DFT results

ZnCdHg8S4Se6 in C222 was studied in DFT (r2SCAN), where its energy of mixing from CdHg4S2Se3 and ZnHg4S2Se3 in the I-4m2 structure equals -3.310 meV/atom.